Calculated properties

[DFT-PBEsol] anti-CdCl2-type Cs2O in R-3m, at 3 GPa: second-order elastic constant C13 = 25.33 GPa, second-order elastic constant C33 = 42.22 GPa, second-order elastic constant C44 = 11.42 GPa, νH = 0.351, longitudinal sound speed in the polycrystalline material = 2.809 km/s, polycrystalline shear wave velocity = 1.345 km/s